We ran DFT (r2SCAN) on BiGeF7 (space group P21) and found that its C$_{46}$ is 1.2 GPa.
We ran DFT (r2SCAN) on Sc4P2SeS (space group I-4m2) and found that its C$_{11}$ is 234 GPa, its C$_{12}$ is 35.7 GPa, its C$_{13}$ is 34.8 GPa, its C$_{33}$ is 206 GPa, its C$_{44}$ is 53.5 GPa and its C$_{66}$ is 56.4 GPa.